Simulation summary

Q: What does r2SCAN give for the gallium tin oxide GaSnO3 (space group P-31m)?
A: The volume of the conventional unit cell is 146.9 Å³, the number of atoms in the cell is 10 and the volume per atom is 14.69 Å³.

Task: estimate the r2SCAN result for the tantalum osmium phosphide TaOsP (space group Pnma).
Answer: volume of the conventional unit cell 170.0 Å³, number of atoms in the cell 12 and volume per atom 14.17 Å³

Q: What does PET-OMat-S (machine-learned potential) give for the samarium cobalt boride SmCo2B2 (space group I4/mmm)?
A: The unit cell volume is 124.6 Å³ and the number of formula units Z is 2.

Task: estimate the r2SCAN+rVV10 result for the calcium tin telluride CaSnTe2 (space group R-3m).
Answer: unit cell volume (hexagonal axes) 388.3 Å³ and number of formula units Z 3

Task: estimate the r2SCAN result for CsCl-type RhAl.
Answer: unit-cell volume 26.40 Å³ and number of formula units Z 1

Q: What does LDA give for the lithium hafnium oxide Li2HfO3 (space group C2/m)?
A: The unit cell volume (Z = 2) is 121.3 Å³.

Q: What does r2SCAN give for In2GeSiO7 (space group Cm)?
A: The conventional cell volume (22 atoms) is 275.1 Å³.

Task: estimate the HSEsol+SOC result for intermetallic La3FeBi (space group R3m).
Answer: unit cell volume (hexagonal axes) 421.8 Å³ and number of formula units Z 3